DFT results

Formula  Space group  experiment  Theory  Result
LiPdGa  P-3m1, #164  -  r²SCAN  shear elastic modulus 36 GPa; Young's modulus E 96 GPa
La3FeInS7  P63  -  r²SCAN  shear elastic modulus 25.1 GPa; Young's modulus E 65.4 GPa; Poisson's coefficient ν 0.30; ρ 4.74 g cm⁻³; B 54.9 GPa; A^U 0.18
Dy3InSe2  Immm, #71  -  r²SCAN+rVV10  shear elastic modulus 44 GPa; Young's modulus E 109 GPa
VS  P-6m2  VS (phase not stated): density 4.89 g/cm³ (specific gravity)  r²SCAN  shear elastic modulus 122 GPa; Young's modulus E 280 GPa; Poisson's coefficient ν 0.15; ρ 5.19 g cm⁻³; B 132 GPa; A^U 0.10
α-ThSi2-type lanthanum disilicide  -  -  r²SCAN  shear elastic modulus 42 GPa; Young's modulus E 108 GPa
TlVTeO6  Ima2  -  r²SCAN+U  shear elastic modulus 59 GPa; Young's modulus E 146 GPa
Cs2PdF6  Fm-3m  -  r²SCAN  shear elastic modulus 7.3 GPa; Young's modulus E 19.2 GPa; Poisson's coefficient ν 0.32; ρ 4.41 g cm⁻³; B 17.5 GPa; A^U 0.01
Y2B5  C2/c, #15  -  r²SCAN  shear elastic modulus 93.7 GPa; Young's modulus E 227 GPa; Poisson's coefficient ν 0.21; ρ 4.37 g cm⁻³; B 130 GPa; A^U 1.7